Calculated properties

orthorhombic Ca₂GaSi₃ [Imm2] by r2SCAN meta-GGA -> wavelength (dip in reflectance) 530 nm, reflectance (dip in reflectance) 39 %